First-principles data

At the DFT (PBEsol) level, WCrSi4 (space group C2/m) shows a unit cell volume of 150.6 Å³ and a number of atoms in the cell of 12.

At the DFT (PBEsol) level, CaTe$_{2}$O$_{5}$ (space group C2/c) shows a unit cell volume of 521.0 Å³ and a number of formula units Z of 4.

According to r2SCAN meta-GGA, YPdSi2 (space group Cmcm) has a unit cell volume of 286.6 Å³ and a number of formula units Z of 4.

According to r2SCAN meta-GGA, Ir$_{2}$In$_{2}$B (space group C2/m) has a cell volume of 159.5 Å³ and a number of formula units Z of 2.

According to MS-B86bl, MgZrSb (space group P4/nmm) has a conventional cell volume of 140.4 Å³ and a number of formula units Z of 2.

According to MACE-MPA-0 (machine-learned potential), MgLa2SiO6 (space group I4/m) has a unit-cell volume of 225.8 Å³, a number of formula units Z of 2 and a volume per atom of 11.29 Å³.

At the DFT-LDA level, cubic cesium tin bromide shows a cell volume V of 183.5 Å³, a number of formula units Z of 1 and a volume per atom of 36.71 Å³.

According to r2SCAN meta-GGA, ordered In$_{0.25}$Ga$_{0.75}$N (space group Pm) has a volume of the unit cell (8 atoms) of 98.86 Å³ and a volume per atom of 12.36 Å³.